Calculated properties

tetragonal W<sub>4</sub>AlB (space group I422) | DFT (PBEsol) | volume of the unit cell (Z = 2) 162.9 Å³ | volume per atom 13.57 Å³